DFT results

| Crystal | Symmetry | System | Functional | Average distance from each atom to its closest neighbor [Å] | Geometric slab thickness excluding atomic radii [Å] | Shortest interatomic distance [Å] |
|---|---|---|---|---|---|---|
| MoFeRhNi | I-4m2 | (100) surface, 7.3 Å film | PBEsol | 2.472 | 5.405 | 2.400 |